## monoclinic indium vanadate (C2/m, monoclinic)
r²SCAN results
elastic tensor component C46: -0.9 GPa